Formula  Space group  expt.  Functional  Result
P4O6S  No. 14  -  r2SCAN+rVV10  nearest neighbours (P–O) 1.60 Å; nearest neighbours (P–S) 1.90 Å
KMnCrCl6  No. 163  -  r2SCAN+U+rVV10  electrons per atom (filled shells, Cl 3p) 5.6; band centre from the valence band top (filled shells, Cl 3p) -2.39 eV
BWO  No. 12  Bi2WO6 (Pca21): density = 9.5 g/cm³  r2SCAN  density 9.30 g/cm³; energy above competing phases 20 meV/atom; cohesive energy 5.09 eV/atom
hexagonal MoTe2(0001)/CdCN2(11-20)  -  -  r2SCAN+rVV10  work of separation 0.406 J/m²; shortest distance across 3.13 Å; interface dipole -0.293 eV